At the r2SCAN meta-GGA level, Cr2PdPt5 [Pbam] shows a main component Vzz of the EFG tensor at Pd of -3.16 ×10²¹ V/m², an EFG asymmetry parameter η at the Pd site of 0.25, a Pd quadrupolar coupling constant CQ (absolute value) of 50.5 MHz and a maximum palladium nuclear quadrupole resonance (NQR) frequency of 15.0 MHz.
At the r2SCAN meta-GGA level, Tb2Mg [I4/mmm] shows a main component Vzz of the EFG tensor at Mg of -0.08 ×10²¹ V/m², an EFG asymmetry parameter η at the Mg site of 0.00, a Mg quadrupolar coupling constant CQ (absolute value) of 0.401 MHz and a maximum magnesium nuclear quadrupole resonance (NQR) frequency of 0.120 MHz.